Calculated properties

DFT-HSE06 predicts that CoCuAl2 (space group Fm-3m) has a cell volume V (16 atoms) of 193.0 Å³. PET-OMat-S (machine-learned potential) gives Ag5Si (space group P-62m) a cell volume V of 103.3 Å³, a number of formula units Z of 1 and a volume per atom of 17.21 Å³. MACE-MPA-0 (machine-learned potential) predicts that Li2GeWO6 (space group P4/m) has a cell volume V (Z = 1) of 105.4 Å³ and a volume per atom of 10.54 Å³. r2SCAN+rVV10 predicts that C7H4Ag3O5P (space group P21/c) has a cell volume V (80 atoms) of 872.8 Å³.